With BEEF-vdW, we obtain for cubic Ca3ZnO in Pm-3m, #221 a unit cell volume (Z = 1) of 115.6 Å³.

With PBEsol, we obtain for tetragonal Ti2CuAl in P4/mmm, #123 a unit cell volume (4 atoms) of 58.89 Å³ and a volume per atom of 14.72 Å³.